First-principles data

CsSbO2 in C2/c, #15, temp. 300 K | r²SCAN | frequency below which phonons contribute 50% of κL in 100 nm grains: 51 cm⁻¹ | frequency below which phonons contribute 90% of κL in 100 nm grains: 344 cm⁻¹
marokite-type Mn3O4, temp. 600 K | r2SCAN+U | frequency below which phonons contribute 50% of κL in 100 nm grains: 102 cm⁻¹ | frequency below which phonons contribute 90% of κL in 100 nm grains: 471 cm⁻¹
Ca5SnTe6 in C2/m, #12, temp. 300 K | r2SCAN+rVV10 | frequency below which phonons contribute 50% of κL in 100 nm grains: 48 cm⁻¹ | frequency below which phonons contribute 90% of κL in 100 nm grains: 91 cm⁻¹
Na4Ga3Ge3O12I sodalite, temp. 600 K | r²SCAN | frequency below which phonons contribute 50% of κL in 100 nm grains: 38 cm⁻¹ | frequency below which phonons contribute 90% of κL in 100 nm grains: 141 cm⁻¹
CaGeWO6 in P-31c, #163, temp. 600 K | r²SCAN | frequency below which phonons contribute 50% of κL in 100 nm grains: 65 cm⁻¹ | frequency below which phonons contribute 90% of κL in 100 nm grains: 186 cm⁻¹
CuZn2(PO4)2 in P-1, #2, temp. 300 K | r²SCAN | frequency below which phonons contribute 50% of κL in 100 nm grains: 80 cm⁻¹ | frequency below which phonons contribute 90% of κL in 100 nm grains: 191 cm⁻¹
Li2CuO2 in Immm, #71, temp. 300 K | r²SCAN | frequency below which phonons contribute 50% of κL in 100 nm grains: 148 cm⁻¹ | frequency below which phonons contribute 90% of κL in 100 nm grains: 320 cm⁻¹
GaGeS in R-3m, at 300 K | r2SCAN+rVV10 | frequency below which phonons contribute 50% of κL in 100 nm grains: 81 cm⁻¹ | frequency below which phonons contribute 90% of κL in 100 nm grains: 137 cm⁻¹